DFT results

CsXe₃₄I in P6̄m2, (112̄0) surface plane / r2SCAN+rVV10 / surface energy γ: 0.08 J/m2
PbClI in P4/nmm, (100) surface, 9.5 Å film / DFT (LDA) (remark: doubtful: it includes the strain energy of another functional's geometry) / surface energy γ: 0.33 J/m2
Sc3Se2S in Immm, (011) surface, ending in half a plane of Sc over Se / DFT (r2SCAN) / surface energy γ: 0.99 J/m2
Y₄Ga₂O in I4/mmm, (100) surface plane, slab thickness = 9.0 Å / MACE-MPA-0 (machine-learned potential) (remark: doubtful: the cells may differ in a second way, such as a distortion that only some of them made, so their differences needn't come from the stated change) / surface energy γ: 0.92 J/m2
ZrFeSi in Pnma, (001) surface plane, outermost layer Zr, subsurface Si / DFT (r2SCAN) / surface energy γ: 2.47 J/m2
CaPb₄S₅ in Immm, (010) surface plane, slab thickness = 8.8 Å / PET-OMat-S (machine-learned potential) / surface energy γ: 0.26 J/m2
cadmium polonide (CdPo) in F4̄3m, (211) surface plane / r2SCAN+rVV10 / surface energy γ: 0.41 J/m2
PtBe in P2₁3, (211) surface plane / DFT (r2SCAN) / surface energy γ: 1.91 J/m2